Calculated properties

| Crystal | Space group | Method | Result |
|---|---|---|---|
| ZrAl3-type Pd3In | I4/mmm | HSE06 | volume of the conventional unit cell 256.2 Å³; number of atoms in the cell 16 |
| LiPSn | #186 | r2SCAN+rVV10 | volume of the conventional unit cell 132.4 Å³; number of formula units Z 2 |
| As$_4$CrNi$_3$ | #10 | r²SCAN | volume of the conventional unit cell 117.7 Å³; number of formula units Z 1 |
| AlTi | #10 | LDA | volume of the conventional unit cell (6 atoms) 92.03 Å³; volume per atom 15.34 Å³ |
| NaNiO$_4$Ru | #6 | r2SCAN+U | volume of the conventional unit cell (14 atoms) 167.2 Å³ |
| TaSiSe2 | P63/mmc | r²SCAN | volume of the conventional unit cell (Z = 2) 170.6 Å³; volume per atom 21.32 Å³ |
| AlBiS$_3$ | #8 | r2SCAN+rVV10 | volume of the conventional unit cell (Z = 4) 478.4 Å³ |
| Cu2Al2S2TeSe | Pm | GGA-PBEsol | volume of the conventional unit cell 334.4 Å³; number of atoms in the cell 16 |
| CoRu$_2$W | #123 | LDA | volume of the conventional unit cell 51.39 Å³; number of formula units Z 1 |
| β-BLuO$_3$ | - | r²SCAN | volume of the conventional unit cell (hexagonal axes, 30 atoms) 340.2 Å³; volume per atom 11.34 Å³ |
| Br$_2$Cl$_4$HfTl$_2$ | #12 | r²SCAN | volume of the conventional unit cell 536.6 Å³; number of atoms in the cell 18; volume per atom 29.81 Å³ |
| AlB2N3 | Fmm2 | rVV10 | volume of the conventional unit cell 251.2 Å³; number of formula units Z 4 |